Calculated properties

C7H7CuNO6 (C2/c, No. 15) by r2SCAN+rVV10 => energy above hull 157 meV/atom, cohesive energy 4.99 eV/atom, density 2.24 g/cm³
Cu1 F6 Fr2 Na1 (Fm-3m, No. 225) by r2SCAN meta-GGA => energy above hull 0.0 meV/atom, density 6.28 g/cm³, formation energy with spin-orbit coupling -2.516 eV/atom
praseodymium oxytelluride (Pr2O2Te) (I4/mmm, No. 139) by r2SCAN meta-GGA (remark: 4f levels left out) => energy above hull 0.0 meV/atom, density 6.68 g/cm³, formation energy with spin-orbit coupling -3.124 eV/atom
F7 La1 Si1 (P21/c, No. 14) by r2SCAN meta-GGA => energy above hull 0.0 meV/atom, cohesive energy 5.55 eV/atom, density 4.08 g/cm³
potassium trichloronickelate(II) (KNiCl3) (P63/mmc, No. 194) by r2SCAN+U => energy above hull 0.0 meV/atom, density 2.82 g/cm³
InTa3O9 (Pnma) by r2SCAN meta-GGA => energy above hull 91 meV/atom, cohesive energy 6.78 eV/atom, density 9.02 g/cm³, formation energy with spin-orbit coupling -2.783 eV/atom
Be1 O4 Rb1 V1 (Pna21, No. 33) by r2SCAN meta-GGA => energy above hull 8 meV/atom, cohesive energy 5.61 eV/atom, density 3.35 g/cm³
C11H15AgCl2N2O6S (P21, No. 4) by r2SCAN+rVV10 => energy above hull 237 meV/atom, cohesive energy 4.51 eV/atom, density 2.04 g/cm³
NaLiB2N2H10 (P-1) by r2SCAN+rVV10 => energy above hull 35 meV/atom, cohesive energy 3.46 eV/atom, density 1.13 g/cm³
C4H14N2O6S2Zn (C2/c, No. 15) by r2SCAN+rVV10 => energy above hull 144 meV/atom, cohesive energy 4.03 eV/atom, density 1.86 g/cm³
Fe1 Sb4 (C2221, No. 20) by r2SCAN meta-GGA => energy above hull 116 meV/atom, cohesive energy 2.85 eV/atom, density 7.46 g/cm³, formation energy with spin-orbit coupling 0.118 eV/atom
Br4 Li1 Na1 Sn1 (Imma, No. 74) by r2SCAN+rVV10 => energy above hull 37 meV/atom, cohesive energy 3.07 eV/atom, density 3.78 g/cm³, formation energy with spin-orbit coupling -1.323 eV/atom
Cu1 Fe1 O6 Te1 (P42nm, No. 102) by r2SCAN+U => energy above hull 46 meV/atom, density 6.01 g/cm³, formation energy with spin-orbit coupling -1.141 eV/atom
Ag9 Ge2 N1 O11 (P1, No. 1) by r2SCAN meta-GGA => energy above hull 3 meV/atom, cohesive energy 3.65 eV/atom, density 6.54 g/cm³
C12H23NO6 (P1, No. 1) by r2SCAN+rVV10 => energy above hull 129 meV/atom, cohesive energy 4.43 eV/atom, density 1.31 g/cm³
O9 Rb2 Si3 Th1 (P63/m, No. 176) by r2SCAN meta-GGA => energy above hull 0.0 meV/atom, cohesive energy 6.25 eV/atom, density 4.25 g/cm³, formation energy with spin-orbit coupling -3.120 eV/atom
Ba1 Np1 S6 U1 (P-31c, No. 163) by r2SCAN+rVV10 => energy above hull 120 meV/atom, cohesive energy 5.22 eV/atom, density 5.06 g/cm³, formation energy with spin-orbit coupling -1.724 eV/atom
CuUCl6 (C2/m) by r2SCAN+U+rVV10 => energy above hull 15 meV/atom, density 4.26 g/cm³, formation energy with spin-orbit coupling -1.620 eV/atom
PbBrCl (R-3m) by r2SCAN+rVV10 => energy above hull 86 meV/atom, cohesive energy 3.16 eV/atom, density 5.45 g/cm³, formation energy with spin-orbit coupling -1.092 eV/atom
manganese(II) hexacyanoruthenate(II) (Mn2Ru(CN)6) (P-31m, No. 162) by r2SCAN meta-GGA => energy above hull 149 meV/atom, cohesive energy 5.83 eV/atom, density 2.88 g/cm³
Mg1 Se2 Zr1 (P63/mmc, No. 194) by r2SCAN meta-GGA => energy above hull 82 meV/atom, cohesive energy 4.55 eV/atom, density 5.60 g/cm³
Cl5 Cs2 I1 Sn2 (Amm2, No. 38) by r2SCAN+rVV10 => energy above hull 31 meV/atom, cohesive energy 3.23 eV/atom, density 3.70 g/cm³, formation energy with spin-orbit coupling -1.576 eV/atom
C22H32CdN12O10 (P-1, No. 2) by r2SCAN+rVV10 => energy above hull 178 meV/atom, cohesive energy 4.67 eV/atom, density 1.80 g/cm³
C13H8Br2ClNO (P-1) by r2SCAN+rVV10 => energy above hull 295 meV/atom, cohesive energy 5.08 eV/atom, density 2.10 g/cm³
barium yttrium niobate (Ba2YNbO6) (C2/m, No. 12) by r2SCAN meta-GGA => energy above hull 0.0 meV/atom, cohesive energy 6.56 eV/atom, density 6.08 g/cm³; vs measured: Ba2YNbO6 (Fm-3m): density = 6.11 g/cm³
CsRbY2Se4 (P-6m2) by r2SCAN+rVV10 => energy above hull 0.0 meV/atom, cohesive energy 4.68 eV/atom, density 4.77 g/cm³
Li2 O1 S2 Ti1 (P21/c, No. 14) by r2SCAN meta-GGA => energy above hull 61 meV/atom, cohesive energy 4.70 eV/atom, density 2.32 g/cm³
Cd5 Cl1 O12 P3 (P63/m, No. 176) by r2SCAN meta-GGA => energy above hull 0.0 meV/atom, cohesive energy 4.43 eV/atom, density 5.48 g/cm³
Ba2 Np1 S6 Y1 (P21/c, No. 14) by r2SCAN+rVV10 => energy above hull 52 meV/atom, cohesive energy 5.38 eV/atom, density 4.86 g/cm³, formation energy with spin-orbit coupling -2.170 eV/atom
C11H13ClN2O2 (P21, No. 4) by r2SCAN+rVV10 => energy above hull 155 meV/atom, cohesive energy 4.83 eV/atom, density 1.46 g/cm³
As1 C1 Li2 O7 V1 (P21/m, No. 11) by r2SCAN meta-GGA => energy above hull 80 meV/atom, cohesive energy 5.11 eV/atom, density 3.15 g/cm³
Cl6 Cs1 In2 K3 (C2/m, No. 12) by r2SCAN+rVV10 => energy above hull 78 meV/atom, cohesive energy 3.21 eV/atom, density 2.93 g/cm³